Calculated properties

When a (11-20)-oriented surface of rhombohedral Sr3As2S6 [R3c] (against: CdTe) is calculated with band alignment in G0W0 (on r2SCAN's bands), the surface quasiparticle ionisation energy (IE) from G_0W_0 is 6.19 eV, the surface electron affinity χ at the G_0W_0 level is 2.85 eV, the G0W0 conduction band offset relative to CdTe for the most stable surface is 1.63 eV, the G0W0 hole injection barrier from CdTe at the lowest-energy surface is -0.10 eV and the limiting energy barrier from CdTe calculated with one-shot GW is -0.10 eV.
We ran band alignment in G0W0 (on r2SCAN's bands) on a (11-1)-oriented surface of monoclinic IrAuSe4 [P2/m] and found that its surface quasiparticle ionisation energy (IE) from G_0W_0 is 6.03 eV and its surface electron affinity χ at the G_0W_0 level is 5.47 eV.
We ran G₀W₀@r2SCAN, with the vacuum from r2SCAN on a (001)-oriented surface of orthorhombic NbTa2YO6 [Cmcm] and found that its surface quasiparticle ionisation energy (IE) from G_0W_0 is 3.35 eV and its surface electron affinity χ at the G_0W_0 level is 1.14 eV.